Computed values

| Crystal | Symmetry | Case | Functional | Remark | Result |
|---|---|---|---|---|---|
| Ba3 In1 S6 Y1 | R-3c | electron transport | r2SCAN + SOC | - | thermopower S with 1e+18 carriers/cm³ at 300 K -475 μV K⁻¹; thermopower S with 1e+19 carriers/cm³ at 300 K -285 μV K⁻¹; thermopower S with 1e+20 carriers/cm³ at 300 K -152 μV K⁻¹ |
| β-Mg2P2O7 | C2/m | electrons | HSE06 + SOC | - | thermopower S with 1e+18 carriers/cm³ at 300 K -395 μV K⁻¹; thermopower S with 1e+19 carriers/cm³ at 300 K -206 μV K⁻¹; thermopower S with 1e+20 carriers/cm³ at 300 K -64 μV K⁻¹ |
| Cd3 Mg1 Te4 | I-42m | p-type conduction | r2SCAN + SOC | - | thermopower S with 1e+18 carriers/cm³ at 300 K 492 μV K⁻¹; thermopower S with 1e+19 carriers/cm³ at 300 K 296 μV K⁻¹; thermopower S with 1e+20 carriers/cm³ at 300 K 124 μV K⁻¹; thermopower S with 1e+21 carriers/cm³ at 300 K 36 μV K⁻¹ |
| In2 Te3 | Cc | p-type conduction | r2SCAN + SOC | The undoped crystal's own electrons and holes change the coefficient by 10 μV/K or more up to 10¹⁸ per cm³ at 900 K, and the second set's often at heavier doping and lower temperature too. Those values hang on the gap, and on giving electrons and holes the same relaxation time. r2SCAN usually makes a gap too narrow. HSE06 gives these bands a gap of 1.03 eV | thermopower S with 1e+18 carriers/cm³ at 300 K 402 μV K⁻¹; thermopower S with 1e+19 carriers/cm³ at 300 K 218 μV K⁻¹; thermopower S with 1e+20 carriers/cm³ at 300 K 91 μV K⁻¹; thermopower S with 1e+21 carriers/cm³ at 300 K 34 μV K⁻¹ |
| defect chalcopyrite ZnGa2Se4 | I-4 | electron transport | HSE06 + SOC | - | thermopower S with 1e+18 carriers/cm³ at 300 K -268 μV K⁻¹; thermopower S with 1e+19 carriers/cm³ at 300 K -104 μV K⁻¹; thermopower S with 1e+20 carriers/cm³ at 300 K -28 μV K⁻¹ |
| Ba1 Li1 P1 | P6_3/mmc | p-type conduction | r2SCAN + SOC | - | thermopower S with 1e+18 carriers/cm³ at 300 K 460 μV K⁻¹; thermopower S with 1e+19 carriers/cm³ at 300 K 272 μV K⁻¹; thermopower S with 1e+20 carriers/cm³ at 300 K 126 μV K⁻¹; thermopower S with 1e+21 carriers/cm³ at 300 K 48 μV K⁻¹ |
| Ag1 Al1 Si1 Te4 | I-4 | electron transport | HSE06 + SOC | - | thermopower S with 1e+18 carriers/cm³ at 300 K -396 μV K⁻¹; thermopower S with 1e+19 carriers/cm³ at 300 K -206 μV K⁻¹; thermopower S with 1e+20 carriers/cm³ at 300 K -67 μV K⁻¹ |
| O5 S1 Ti1 | Pnma | p-type conduction | HSE06 + SOC | - | thermopower S with 1e+18 carriers/cm³ at 300 K 687 μV K⁻¹; thermopower S with 1e+19 carriers/cm³ at 300 K 489 μV K⁻¹; thermopower S with 1e+20 carriers/cm³ at 300 K 290 μV K⁻¹; thermopower S with 1e+21 carriers/cm³ at 300 K 94 μV K⁻¹ |
| Ge2 S3 | Pnma | p-type conduction | HSE06 + SOC | - | thermopower S with 1e+18 carriers/cm³ at 300 K 507 μV K⁻¹; thermopower S with 1e+19 carriers/cm³ at 300 K 312 μV K⁻¹; thermopower S with 1e+20 carriers/cm³ at 300 K 136 μV K⁻¹; thermopower S with 1e+21 carriers/cm³ at 300 K 33 μV K⁻¹ |
| Ag1 Pb1 Tb1 | P6_3mc | electron transport | r2SCAN + SOC | The undoped crystal's own electrons and holes change the coefficient by 10 μV/K or more up to 10²¹ per cm³ at 300 K, up to 10²¹ at 600 K and up to 10²¹ at 900 K, and the second set's often at heavier doping and lower temperature too. Those values hang on the overlap, and on giving electrons and holes the same relaxation time. r2SCAN can close a real gap. In the DFT code and without spin-orbit coupling, HSE06 gives these bands no gap | thermopower S with 1e+18 carriers/cm³ at 300 K -16 μV K⁻¹; thermopower S with 1e+19 carriers/cm³ at 300 K -16 μV K⁻¹; thermopower S with 1e+20 carriers/cm³ at 300 K -16 μV K⁻¹; thermopower S with 1e+21 carriers/cm³ at 300 K -16 μV K⁻¹ |
| B3 Ba1 Li1 S6 | Cc | electron transport | HSE06 + SOC | - | thermopower S with 1e+18 carriers/cm³ at 300 K -661 μV K⁻¹; thermopower S with 1e+19 carriers/cm³ at 300 K -462 μV K⁻¹; thermopower S with 1e+20 carriers/cm³ at 300 K -266 μV K⁻¹; thermopower S with 1e+21 carriers/cm³ at 300 K -77 μV K⁻¹ |
| O4 Sr1 Y2 | Fd-3m | p-type conduction | HSE06 + SOC | - | thermopower S with 1e+18 carriers/cm³ at 300 K 724 μV K⁻¹; thermopower S with 1e+19 carriers/cm³ at 300 K 526 μV K⁻¹; thermopower S with 1e+20 carriers/cm³ at 300 K 330 μV K⁻¹; thermopower S with 1e+21 carriers/cm³ at 300 K 148 μV K⁻¹ |